Computed values

Pt2ScLaGe2 (space group P-3m1, trigonal)
functional: DFT (r2SCAN)
V/N: 20 Å3/atom

AlPaVO6 (space group P312)
functional: DFT (r2SCAN)
V/N: 11 Å3/atom

Ga2CuBa8 (space group C2/m, monoclinic)
functional: DFT (r2SCAN)
V/N: 43 Å3/atom

C20H16N4O16Yb2 (space group P-1, triclinic)
functional: r2SCAN+rVV10
V/N: 10 Å3/atom

Ta2CuF12 (space group P-1, triclinic)
functional: r2SCAN+rVV10
V/N: 13 Å3/atom

AlAuCaSi2 (space group I-4m2, tetragonal)
functional: AM05
V/N: 18 Å3/atom

Al3GaAu6 (space group P21/m, monoclinic)
functional: DFT (r2SCAN)
V/N: 17 Å3/atom

NbS2F2 (space group P-1), at 1 GPa
functional: rev-vdW-DF2
V/N: 16 Å3/atom

Dy3Zn11 (space group Immm)
functional: DFT (r2SCAN)
V/N: 17 Å3/atom

Ba2Mn2Rh2As3P (space group C2), at 1.5 GPa
functional: DFT (r2SCAN)
V/N: 20 Å3/atom

PtV3Hf2 (space group R-3m, rhombohedral), -1.5% uniaxial strain parallel to [0001]
functional: HSEsol+SOC
V/N: 16 Å3/atom

NaBaAlTeO6 (space group P4/nmm)
functional: DFT (r2SCAN)
V/N: 12 Å3/atom

TaBi2NaO6 (space group R3, rhombohedral), R3-ordered, unlike-pair fraction 100%
functional: MACE-MPA-0 (machine-learned potential)
V/N: 15 Å3/atom

SnPb4S3Se2 (space group Imm2, orthorhombic), under biaxial strain of -1% in the (100) plane
functional: DFT (PBEsol)
V/N: 26 Å3/atom

L12 Pd3Fe
functional: DFT (r2SCAN)
V/N: 14 Å3/atom

YLaSb (space group I4/mmm, tetragonal)
functional: r2SCAN+rVV10
V/N: 29 Å3/atom